First-principles data

Dy4Rh7Sn6 [Im-3m] / DFT (r2SCAN) / conventional cell volume 663.0 Å³ / number of formula units Z 2
monoclinic Ga2MgSe2Te2 [C2] / BEEF-vdW / volume of the conventional unit cell 424.1 Å³ / number of formula units Z 2
tetragonal Ba2HfO4 [I4/mmm] / r²SCAN+rVV10 / volume of the unit cell 231.4 Å³ / number of atoms in the cell 14 / volume per atom 16.53 Å³
triclinic FeLi3O5Si [P1] / PBE+U / cell volume 167.0 Å³ / number of formula units Z 2 / volume per atom 8.350 Å³
trigonal CdS2Zn [P3m1] / DFT (PBE) / unit cell volume 93.12 Å³ / number of formula units Z 1 / volume per atom 23.28 Å³
tetragonal AlHfInTi [P4mm] / r²SCAN+SOC / unit-cell volume 74.88 Å³ / number of formula units Z 1
SiSn [R-3m] / revTPSS / volume of the unit cell (hexagonal axes) 321.7 Å³ / number of formula units Z 6 / volume per atom 26.81 Å³
anatase TiO2 [I41/amd] / DFT (PBEsol) / volume of the unit cell (12 atoms) 135.7 Å³